| compound | symmetry | system | functional | linear thermal expansion at 300 K in dynamics under a universal potential [10⁻⁶/K] |
|---|---|---|---|---|
| DyMg4CuAg4 | P4mm | temperature: 800 | PET-OMat, by classical dynamics at 300 K | 25.0 |
| CaSnF₆ | R3̄ | temperature: 800 | PET-MAD, by classical dynamics at 300 K | 77.0 |